[r2SCAN with spin–orbit coupling] triclinic Pb₂B₂O₅ (P1, No. 1), holes (remark: The holes are so heavy that they may hop rather than move in bands, which the calculation assumes): maximum PF/τ at 300 K = 5.5 ×10¹⁰ W/(m K² s), maximum PF/τ at 600 K = 4.8 ×10¹⁰ W/(m K² s), maximum PF/τ at 900 K = 4.7 ×10¹⁰ W/(m K² s)
[r2SCAN] ZrZnSi (Pnma): volume per atom = 16.3 Å³ per atom
[r2SCAN] tetragonal Hf₂Pt₃Ag (P4mm, No. 99): N(EF) with SOC = 0.29 per eV per atom
[HSE06] tetragonal Hf₅NbFe₄ (P4/mmm, No. 123), (101) surface plane, thickness t = 6.1 Å (remark: doubtful: it includes the strain energy of another functional's geometry): γ_surf = 2.92 J m-2
[r2SCAN] tetragonal CaMg₂Ga₂ (I4/mmm, No. 139) (remark: without LO-TO splitting): highest optical phonon frequency at Γ = 267 cm-1
[HSE06] monoclinic K₂Li₃GaO₄ (P2₁/c, No. 14): calculated bandgap = 5.35 eV
[r2SCAN] cubic BaBe₁₃ (Fm3̄c, No. 226): average partial charge on barium by Bader partitioning = 1.03 e, average partial charge on beryllium by Bader partitioning = -0.08 e
[r2SCAN] hexagonal YAuSn (P6₃mc, No. 186), (0001) surface plane, terminated by half a plane of Y over Au: WF = 2.39 eV